monoclinic BaCa2F8V (P2/m, No. 10) by r²SCAN+U -> absolute value of eQV_zz/h at the calcium nucleus 2.47 MHz, highest-frequency Ca NQR line 0.519 MHz, electric field gradient V_zz at V -1.15 ×10²¹ V/m², asymmetry parameter of the electric field gradient at V 0.12, absolute value of eQV_zz/h at the vanadium nucleus 1.44 MHz, highest-frequency V NQR line 0.308 MHz
trigonal Na2NiO6Se2 (P-3, No. 147) by r²SCAN+U -> absolute value of eQV_zz/h at the oxygen nucleus 8.05 MHz, highest-frequency O NQR line 2.37 MHz
tetragonal Ca2Ga4InPd3 (P-4m2, No. 115) by r²SCAN -> absolute value of eQV_zz/h at the indium nucleus 59.4 MHz, highest-frequency In NQR line 9.90 MHz
hexagonal Ca2CuPdSb2 (P-6m2, No. 187) by r²SCAN -> absolute value of eQV_zz/h at the palladium nucleus 59.9 MHz, highest-frequency Pd NQR line 18.0 MHz, electric field gradient V_zz at Cu 4.75 ×10²¹ V/m², asymmetry parameter of the electric field gradient at Cu 0.00, absolute value of eQV_zz/h at the copper nucleus 25.3 MHz, highest-frequency Cu NQR line 12.6 MHz
MgZrCu (I4mm) by r²SCAN -> absolute value of eQV_zz/h at the zirconium nucleus 2.49 MHz, highest-frequency Zr NQR line 0.747 MHz, electric field gradient V_zz at Cu -0.87 ×10²¹ V/m², asymmetry parameter of the electric field gradient at Cu 0.00, absolute value of eQV_zz/h at the copper nucleus 4.61 MHz, highest-frequency Cu NQR line 2.30 MHz
monoclinic ordered K0.5Na0.5O2 (P2/c, No. 13) by r²SCAN -> absolute value of eQV_zz/h at the sodium nucleus 1.45 MHz, highest-frequency Na NQR line 0.744 MHz
monoclinic Hf3N6TaZr2 (C2/m, No. 12) by r²SCAN -> absolute value of eQV_zz/h at the tantalum nucleus 109 MHz, highest-frequency Ta NQR line 23.3 MHz
tetragonal Al6TiV (P4/mmm, No. 123) by r²SCAN -> absolute value of eQV_zz/h at the vanadium nucleus 5.41 MHz, highest-frequency V NQR line 1.16 MHz
monoclinic Br8Ca2NpRb (P2/m, No. 10) by r²SCAN+U -> absolute value of eQV_zz/h at the calcium nucleus 1.04 MHz, highest-frequency Ca NQR line 0.213 MHz
Na3BaSr2BiSb2 (Amm2) by r²SCAN+rVV10 -> absolute value of eQV_zz/h at the strontium nucleus 36.8 MHz, highest-frequency Sr NQR line 6.14 MHz, electric field gradient V_zz at Bi -15.3 ×10²¹ V/m², asymmetry parameter of the electric field gradient at Bi 0.25, absolute value of eQV_zz/h at the bismuth nucleus 156 MHz, highest-frequency Bi NQR line 25.9 MHz
rhombohedral Ga2MgS2Se2 (R-3m, No. 166) by r²SCAN+rVV10 -> absolute value of eQV_zz/h at the sulfur nucleus 20.7 MHz, highest-frequency S NQR line 10.3 MHz
orthorhombic CuSc3Zn2 (Cmmm, No. 65) by r²SCAN -> absolute value of eQV_zz/h at the zinc nucleus 0.270 MHz, highest-frequency Zn NQR line 0.076 MHz
triclinic C18H11BrCl2N2O (P-1, No. 2) by r²SCAN+rVV10 -> absolute value of eQV_zz/h at the bromine nucleus 531 MHz, highest-frequency Br NQR line 266 MHz
monoclinic LaOTe2V (C2/m, No. 12) by r²SCAN -> absolute value of eQV_zz/h at the oxygen nucleus 1.20 MHz, highest-frequency O NQR line 0.322 MHz
HfS (I41md) by r²SCAN -> absolute value of eQV_zz/h at the sulfur nucleus 3.11 MHz, highest-frequency S NQR line 1.65 MHz
orthorhombic CaMgP2Pt2 (Pmc2_1, No. 26) by r²SCAN -> absolute value of eQV_zz/h at the magnesium nucleus 3.79 MHz, highest-frequency Mg NQR line 1.08 MHz
monoclinic Cl2Gd2O7Ta2 (C2/m, No. 12) by r²SCAN -> absolute value of eQV_zz/h at the tantalum nucleus 1061 MHz, highest-frequency Ta NQR line 227 MHz, electric field gradient V_zz at Cl -3.64 ×10²¹ V/m², asymmetry parameter of the electric field gradient at Cl 0.96, absolute value of eQV_zz/h at the chlorine nucleus 7.20 MHz, highest-frequency Cl NQR line 4.11 MHz
La2Pd3AlSi4 (P-4m2) by r²SCAN -> absolute value of eQV_zz/h at the aluminum nucleus 5.66 MHz, highest-frequency Al NQR line 1.70 MHz
BaFeRuAs2 (I-4m2) by r²SCAN -> absolute value of eQV_zz/h at the arsenic nucleus 10.5 MHz, highest-frequency As NQR line 5.96 MHz
rhombohedral Mg2Pd3Sn (R-3m, No. 166) by r²SCAN -> absolute value of eQV_zz/h at the palladium nucleus 157 MHz, highest-frequency Pd NQR line 44.2 MHz, electric field gradient V_zz at Sn -19.1 ×10²¹ V/m², asymmetry parameter of the electric field gradient at Sn 0.00
Hf2PdZn6 (P-3m1) by r²SCAN -> absolute value of eQV_zz/h at the palladium nucleus 31.2 MHz, highest-frequency Pd NQR line 9.37 MHz, electric field gradient V_zz at Zn -1.47 ×10²¹ V/m², asymmetry parameter of the electric field gradient at Zn 0.96, absolute value of eQV_zz/h at the zinc nucleus 4.33 MHz, highest-frequency Zn NQR line 1.15 MHz
monoclinic CoCuHf4P2 (Pm, No. 6) by r²SCAN -> absolute value of eQV_zz/h at the copper nucleus 19.1 MHz, highest-frequency Cu NQR line 10.9 MHz
Ba4Sc3UO12 (Im-3m) by r²SCAN -> absolute value of eQV_zz/h at the scandium nucleus 20.9 MHz, highest-frequency Sc NQR line 4.47 MHz, electric field gradient V_zz at U 0.00 ×10²¹ V/m²
monoclinic C4H14CuK2N6O8 (P2_1/c, No. 14) by r²SCAN+rVV10 -> absolute value of eQV_zz/h at the copper nucleus 20.2 MHz, highest-frequency Cu NQR line 10.7 MHz
tetragonal In2LaPdPt (P4/nmm, No. 129) by r²SCAN -> absolute value of eQV_zz/h at the palladium nucleus 87.5 MHz, highest-frequency Pd NQR line 26.3 MHz
tetragonal ordered BaMg2Ge0.5Si1.5 (P-4m2, No. 115) by r²SCAN -> absolute value of eQV_zz/h at the germanium nucleus 93.3 MHz, highest-frequency Ge NQR line 15.6 MHz
Sr2Ag4Zn3In (P-4m2) by r²SCAN -> absolute value of eQV_zz/h at the indium nucleus 172 MHz, highest-frequency In NQR line 28.7 MHz
trigonal CuNiSiSr (P-3m1, No. 164) by r²SCAN -> absolute value of eQV_zz/h at the nickel nucleus 17.1 MHz, highest-frequency Ni NQR line 8.54 MHz, electric field gradient V_zz at Cu 6.82 ×10²¹ V/m², asymmetry parameter of the electric field gradient at Cu 0.00, absolute value of eQV_zz/h at the copper nucleus 36.3 MHz, highest-frequency Cu NQR line 18.1 MHz
orthorhombic BaCuGe2SiSr (Fmmm, No. 69) by r²SCAN -> absolute value of eQV_zz/h at the strontium nucleus 6.16 MHz, highest-frequency Sr NQR line 0.976 MHz, electric field gradient V_zz at Cu 6.21 ×10²¹ V/m², asymmetry parameter of the electric field gradient at Cu 0.23, absolute value of eQV_zz/h at the copper nucleus 33.0 MHz, highest-frequency Cu NQR line 16.7 MHz
tetragonal NbO2 (I4_1/amd, No. 141) by r²SCAN -> absolute value of eQV_zz/h at the oxygen nucleus 2.14 MHz, highest-frequency O NQR line 0.567 MHz
tetragonal RhScZnZr (P4mm, No. 99) by r²SCAN -> absolute value of eQV_zz/h at the zinc nucleus 7.47 MHz, highest-frequency Zn NQR line 2.24 MHz
monoclinic C2F6Na2O4Sb2 (C2/c, No. 15) by r²SCAN -> absolute value of eQV_zz/h at the antimony nucleus 406 MHz, highest-frequency Sb NQR line 121 MHz, electric field gradient V_zz at C 3.70 ×10²¹ V/m², asymmetry parameter of the electric field gradient at C 0.30